Formula & Space group & System & Method & Remark & Result \\
\hline
diamond-cubic Ge & - & diffusion of interstitial Ar, charge state 0 & r2SCAN & - & 3D migration barrier 1.26 eV \\
LiKTe & P4/nmm & diffusion of interstitial Li, ion charge: 1, path: the easiest & r2SCAN+rVV10 on a learned potential's paths & - & migration barrier 0.40 eV \\
LaAlO3 & - & Al migration by the vacancy mechanism, rhombohedral, charge -3 & RPA+ on HSE06's orbitals & In 80 sites r2SCAN's value is 7.30 eV, so it may not be converged with the cell's size; r2SCAN's value in the smaller cell, where this and the later corrections are taken, differs from the larger cell's by 0.25 eV; not checked against measurements & migration energy for a nearest-neighbour jump of 3.79 Å 8.11 eV \\
corundum Al$_2$O$_3$ & - & diffusion of interstitial Co, charge state +1, unpaired electrons: 2 & RPA+ on HSE06's orbitals & In earlier runs, with structures that HSE06 relaxed itself, its barrier was 2.82 eV, so r2SCAN's may not suit this or the later methods; this method missed its lab check & migration energy barrier E$_m$ within the (0 0 1) plane 3.12 eV \\